Simulation summary

Calculations on a Li atom occupying a Sr lattice site (Li_Sr) in Sr₄Ta₂O₉ [P6₃/m, no. 176] (Wyckoff position 4f (1/3, 2/3, 0.14)) with HSE06 yield an E(-1/+1) - E_VBM of 1.20 eV and an E_CBM - E(-1/+1) of 4.69 eV.